Simulation summary

CrTiOsO6 (space group P42nm) by r2SCAN+U -> energy of formation -2.2 eV/atom
sodalite-type Li4Ga3Si3O12Cl by r2SCAN+rVV10 -> energy of formation -2.6 eV/atom